First-principles data

crystal  symmetry  method  closest Rh–Ge contact distance [Å]  closest Ca–Ge contact distance [Å]  closest Na–Ge contact distance [Å]
Rh4CaNaGe4  P4/mmm  DFT-r2SCAN  2.42  3.21  3.21